Computed values

According to DFT-r2SCAN, NTi4Zr (No. 15) has a net magnetic moment of 0.00 μB/formula unit.
According to DFT-PBE, Co3Pd (Pm-3m) has a net magnetic moment of 5.74 μB/formula unit.
At the DFT-PBE level, BCNiY (No. 129) shows a net magnetic moment of 0.00 μB/formula unit.
According to DFT-PBEsol, CoLiRbSe2 (No. 119) (remark: not the ground state) has a net magnetic moment of 2.70 μB/formula unit.